Simulation summary

Formula & Symmetry & Theory & Result \\
\hline
Ca$_{2}$TaWN$_{5}$ & Cmc2$_{1}$, no. 36 & r²SCAN & second-order elastic constant C$_{11}$ 272 GPa; second-order elastic constant C$_{12}$ 16.4 GPa; second-order elastic constant C$_{13}$ 30.5 GPa; second-order elastic constant C$_{22}$ 56.7 GPa; second-order elastic constant C$_{23}$ 56.9 GPa; second-order elastic constant C$_{33}$ 128 GPa \\
BiPdO3 & P21/m & r²SCAN & second-order elastic constant C$_{11}$ 168 GPa; second-order elastic constant C$_{12}$ 93.2 GPa; second-order elastic constant C$_{13}$ 106 GPa; second-order elastic constant C$_{22}$ 265 GPa; second-order elastic constant C$_{23}$ 96.1 GPa; second-order elastic constant C$_{33}$ 278 GPa \\
iron(II) titanate & P1, no. 1 & r²SCAN+U & second-order elastic constant C$_{44}$ 55.7 GPa; second-order elastic constant C$_{55}$ 52.4 GPa; second-order elastic constant C$_{66}$ 76.7 GPa; second-order elastic constant C$_{14}$ 7.6 GPa; second-order elastic constant C$_{15}$ -9.7 GPa; second-order elastic constant C$_{16}$ 7.7 GPa \\
C$_{16}$H$_{20}$Cl$_{2}$FeMnN$_{6}$O$_{2}$ & P$\bar{1}$, no. 2 & r²SCAN+rVV10 & second-order elastic constant C$_{45}$ -2.4 GPa; second-order elastic constant C$_{46}$ 2.7 GPa; second-order elastic constant C$_{56}$ -0.2 GPa \\
ZrNb$_{2}$Sn & Cmcm, no. 63 & r²SCAN & second-order elastic constant C$_{44}$ 51.1 GPa; second-order elastic constant C$_{55}$ 96.1 GPa; second-order elastic constant C$_{66}$ 43.0 GPa \\
iron digermanide & C2/m, no. 12 & r²SCAN & second-order elastic constant C$_{11}$ 245 GPa; second-order elastic constant C$_{12}$ 66.3 GPa; second-order elastic constant C$_{13}$ 53.0 GPa; second-order elastic constant C$_{22}$ 133 GPa; second-order elastic constant C$_{23}$ 78.8 GPa; second-order elastic constant C$_{33}$ 199 GPa \\
Zr$_{2}$Ni$_{2}$AlSb & I$\bar{4}$2d, no. 122 & r²SCAN & second-order elastic constant C$_{11}$ 258 GPa; second-order elastic constant C$_{12}$ 71.9 GPa; second-order elastic constant C$_{13}$ 70.5 GPa; second-order elastic constant C$_{33}$ 251 GPa; second-order elastic constant C$_{44}$ 74.5 GPa; second-order elastic constant C$_{66}$ 74.8 GPa \\
Y8Mg2In & C2/m & r²SCAN & second-order elastic constant C$_{46}$ 13.2 GPa \\
ScHfRu & Amm2, no. 38 & r²SCAN & second-order elastic constant C$_{11}$ 193 GPa; second-order elastic constant C$_{12}$ 62.3 GPa; second-order elastic constant C$_{13}$ 80.9 GPa; second-order elastic constant C$_{22}$ 253 GPa; second-order elastic constant C$_{23}$ 81.3 GPa; second-order elastic constant C$_{33}$ 207 GPa \\
Cu$_{3}$NbSe$_{2}$S$_{2}$ & Cmm2, no. 35 & r²SCAN & second-order elastic constant C$_{11}$ 82.4 GPa; second-order elastic constant C$_{12}$ 32.3 GPa; second-order elastic constant C$_{13}$ 15.9 GPa; second-order elastic constant C$_{22}$ 71.1 GPa; second-order elastic constant C$_{23}$ 15.5 GPa; second-order elastic constant C$_{33}$ 90.7 GPa \\
HfTiIr2Sb2 & Pm & r²SCAN & second-order elastic constant C$_{44}$ 78.2 GPa; second-order elastic constant C$_{55}$ 78.9 GPa; second-order elastic constant C$_{66}$ 67.9 GPa; second-order elastic constant C$_{15}$ 0.3 GPa; second-order elastic constant C$_{25}$ -0.1 GPa; second-order elastic constant C$_{35}$ -0.1 GPa \\
Zr13Fe2 & P-1 & r²SCAN & second-order elastic constant C$_{44}$ 37.6 GPa; second-order elastic constant C$_{55}$ 32.2 GPa; second-order elastic constant C$_{66}$ 33.9 GPa; second-order elastic constant C$_{14}$ -0.3 GPa; second-order elastic constant C$_{15}$ -0.5 GPa; second-order elastic constant C$_{16}$ -9.7 GPa \\
LaSc$_{2}$Zn$_{9}$ & R$\bar{3}$m, no. 166 & r²SCAN & second-order elastic constant C$_{11}$ 143 GPa; second-order elastic constant C$_{12}$ 56.1 GPa; second-order elastic constant C$_{13}$ 57.5 GPa; second-order elastic constant C$_{33}$ 148 GPa; second-order elastic constant C$_{44}$ 55.6 GPa; second-order elastic constant C$_{14}$ 1.4 GPa \\
barium metaniobate & Pbam, no. 55 & r²SCAN & second-order elastic constant C$_{11}$ 193 GPa; second-order elastic constant C$_{12}$ 97.4 GPa; second-order elastic constant C$_{13}$ 118 GPa; second-order elastic constant C$_{22}$ 133 GPa; second-order elastic constant C$_{23}$ 64.2 GPa; second-order elastic constant C$_{33}$ 372 GPa \\
CaS & P63/mmc & r²SCAN & second-order elastic constant C$_{11}$ 110 GPa; second-order elastic constant C$_{12}$ 39.6 GPa; second-order elastic constant C$_{13}$ 24.8 GPa; second-order elastic constant C$_{33}$ 146 GPa; second-order elastic constant C$_{44}$ 37.7 GPa \\
MnRh$_{2}$Zn$_{6}$ & C2/m, no. 12 & r²SCAN & second-order elastic constant C$_{11}$ 162 GPa; second-order elastic constant C$_{12}$ 113 GPa; second-order elastic constant C$_{13}$ 107 GPa; second-order elastic constant C$_{22}$ 166 GPa; second-order elastic constant C$_{23}$ 123 GPa; second-order elastic constant C$_{33}$ 169 GPa \\
CsErS$_{2}$ & P6$_{3}$/mmc, no. 194 & r²SCAN+rVV10 & second-order elastic constant C$_{11}$ 88.6 GPa; second-order elastic constant C$_{12}$ 29.5 GPa; second-order elastic constant C$_{13}$ 27.4 GPa; second-order elastic constant C$_{33}$ 99.1 GPa; second-order elastic constant C$_{44}$ 27.8 GPa \\
BaAg$_{2}$GeTe$_{4}$ & I222, no. 23 & r²SCAN+rVV10 & second-order elastic constant C$_{11}$ 78.1 GPa; second-order elastic constant C$_{12}$ 32.9 GPa; second-order elastic constant C$_{13}$ 22.8 GPa; second-order elastic constant C$_{22}$ 34.7 GPa; second-order elastic constant C$_{23}$ 18.4 GPa; second-order elastic constant C$_{33}$ 36.9 GPa \\
Y$_{8}$CuAl$_{2}$ & C2/m, no. 12 & r²SCAN & second-order elastic constant C$_{44}$ 40.0 GPa; second-order elastic constant C$_{55}$ 11.9 GPa; second-order elastic constant C$_{66}$ 37.6 GPa; second-order elastic constant C$_{15}$ 1.2 GPa; second-order elastic constant C$_{25}$ 1.7 GPa; second-order elastic constant C$_{35}$ -6.9 GPa \\
CaLaSn & I4/mmm, no. 139 & r²SCAN & second-order elastic constant C$_{11}$ 75.9 GPa; second-order elastic constant C$_{12}$ 34.3 GPa; second-order elastic constant C$_{13}$ 18.5 GPa; second-order elastic constant C$_{33}$ 101 GPa; second-order elastic constant C$_{44}$ 26.9 GPa; second-order elastic constant C$_{66}$ 44.5 GPa \\
Sc11Os4 & Fm-3m & r²SCAN & second-order elastic constant C$_{11}$ 157 GPa; second-order elastic constant C$_{12}$ 82.7 GPa; second-order elastic constant C$_{44}$ 27.2 GPa \\
SrMgPt$_{2}$Ge$_{2}$ & P$\bar{3}$m1, no. 164 & r²SCAN & second-order elastic constant C$_{11}$ 181 GPa; second-order elastic constant C$_{12}$ 90.4 GPa; second-order elastic constant C$_{13}$ 48.7 GPa; second-order elastic constant C$_{33}$ 114 GPa; second-order elastic constant C$_{44}$ 29.1 GPa; second-order elastic constant C$_{14}$ 9.2 GPa \\
Sc$_{3}$ZnC$_{4}$ & Immm, no. 71 & r²SCAN & second-order elastic constant C$_{11}$ 282 GPa; second-order elastic constant C$_{12}$ 82.0 GPa; second-order elastic constant C$_{13}$ 81.5 GPa; second-order elastic constant C$_{22}$ 389 GPa; second-order elastic constant C$_{23}$ 51.4 GPa; second-order elastic constant C$_{33}$ 334 GPa \\
tribarium tungstate & P$\bar{1}$, no. 2 & r²SCAN & second-order elastic constant C$_{24}$ -5.7 GPa; second-order elastic constant C$_{25}$ -7.6 GPa; second-order elastic constant C$_{26}$ 12.5 GPa; second-order elastic constant C$_{34}$ -3.7 GPa; second-order elastic constant C$_{35}$ 5.1 GPa; second-order elastic constant C$_{36}$ 10.4 GPa \\